First-principles data

According to r2SCAN, trigonal SrMgAg₂Zn₂ (space group P3̄m1) has an average QTAIM charge of Sr of 1.40 e, an average QTAIM charge of Mg of 1.54 e, an average QTAIM charge of Ag of -1.07 e and an average QTAIM charge of Zn of -0.40 e.

According to r2SCAN, Ag5Ga2Sn (space group Immm) has a L* (CIELAB colour) of 90, an a* value of -1, a CIELAB b* of 1 and a C*_ab of 1.

At the r2SCAN level, NaTlO2 (space group R-3m) shows a 11 component of the elastic stiffness tensor in Voigt notation of 179 GPa, a 12 component of the elastic stiffness tensor in Voigt notation of 79.6 GPa, a 13 component of the elastic stiffness tensor in Voigt notation of 46.1 GPa, a 33 component of the elastic stiffness tensor in Voigt notation of 121 GPa, a 44 component of the elastic stiffness tensor in Voigt notation of 36.9 GPa and a 14 component of the elastic stiffness tensor in Voigt notation of -8.7 GPa.

At the r²SCAN+rVV10 level, Cs3Tb3PuS8 (space group R-3m) shows an effective mass of electrons of 10.00 m_e.

At the r²SCAN+rVV10 level, the Ta(110)/Al-terminated AlB₂(0001) (aluminium diboride type) interface (remark: this method failed its lab check) shows a work of separation of 4.23 J m-2, a work of adhesion (lesser of the work of separation and twice the metal surface energy) of 4.23 J m-2 and a contact angle of 61 deg.

According to r²SCAN with HSE06 band edges, interstitial O in BiScO3 (space group R3c) (in the growth that favours it most) (remark: further charges may be stable) has a defect formation energy E^f for a mid-gap Fermi level of 1.02 eV.

At the r²SCAN with HSE06 band edges level, Dy incorporated on the Y sublattice (Dy_Y) in orthorhombic Ba₂Y(CO₃)₂F₃ (space group Pbcn) (at the defect's most favorable μ limit) shows an E_f(q = 0, E_F = E_VBM) of -0.10 eV.

At the r²SCAN+rVV10 level, LaZn(100)/Ba₃V₂O₈(011̄2) (remark: this method failed a lab check: work of separation) shows a work of separation of 1.00 J m-2.

At the r²SCAN+SOC level, mobile electrons in triclinic Cs₂Mg(H₂P₂O₇)₂·2H₂O (space group P1̄) shows a thermoelectric power (TEP) at 900 K with doping of 1e+18 per cubic centimetre of -548 μV K⁻¹, a thermoelectric power (TEP) at 900 K with doping of 1e+19 per cubic centimetre of -351 μV K⁻¹ and a thermoelectric power (TEP) at 900 K with doping of 1e+20 per cubic centimetre of -167 μV K⁻¹.

According to r2SCAN, rhombohedral Sc₄NiCu₂Al (space group R3̄m) has a L* (CIELAB colour) of 72, an a* value of -1, a CIELAB b* of 0.00 and a C*_ab of 1.

According to r²SCAN with HSE06 band edges, an Al-on-C antisite defect (Al_C) in rhombohedral aluminum carbide (Wyckoff position 3a at (0, 0, 0), chemical potentials most favourable to the defect) (remark: further charges may be stable) has a defect formation energy E^f for a mid-gap Fermi level of 4.14 eV.

According to r²SCAN+rVV10 shifted to the HSE06 gap, C3H7N5O6 (space group P-1) has an index of refraction at 589 nm for light polarized 43° from the c-axis of 1.42, a principal refractive index at 589 nm (37° from a) of 1.80 and a refractive index for 589 nm light polarised at an angle of 27° to the b-axis of 1.86.

According to r2SCAN, tetragonal LaIr₂Al₉ (space group I4₁/amd) has a La 5d PDOS per atom integrated over occupied states of 2.4, a barycentre of the filled part of the La 5d band referenced to the Fermi energy of -2.66 eV, a La 4f PDOS per atom integrated over occupied states of 0.2, a barycentre of the filled part of the La 4f band referenced to the Fermi energy of -1.52 eV, an Ir 5d PDOS per atom integrated over occupied states of 8.2 and a barycentre of the filled part of the Ir 5d band referenced to the Fermi energy of -3.75 eV.

At the r2SCAN level, RbCo5S8 (space group C2/m) shows an E_form of -0.6 eV per atom.

According to r2SCAN, Ga8SbAs7 (space group P-42m) has a net magnetization of 0.0 μB per atom.

According to r2SCAN, monoclinic Au₂InAlS₂Se₂ (space group C2) (-3% (010) biaxial strain, out-of-plane dimension fixed) has an average distance from each atom to its closest neighbor of 2.346 Å.